r2SCAN gives scandium sulfate (R-3c) an energy above the convex hull of 0.0 meV per atom, an atomisation energy per atom of 5.25 eV per atom and a crystal density of 2.49 g/cc. As measured, Sc2(SO4)3 (R-3) has a density of 2.579 g/cm³.

r2SCAN+rVV10 with HSE06 band edges gives a P-site vacancy in Cu1 P2 Se1 (Pbca) (direct coordinates 0.2 0.52 1.0, Wyckoff symbol 8c) (remark: further charges may be stable) a (2-/-) double acceptor level above the valence band of 1.19 eV and a (2-/-) double acceptor level below the conduction band of 0.27 eV.

r2SCAN gives Sc₂Mo₄Ni₃C₃ (scandium molybdenum nickel carbide) (C2/c) a ΔHf of -0.27 eV per atom.

r2SCAN predicts that Ni₅Cu₂Sn intermetallic (I4/mmm) has a net magnetic moment μ of 0.07 μB per atom.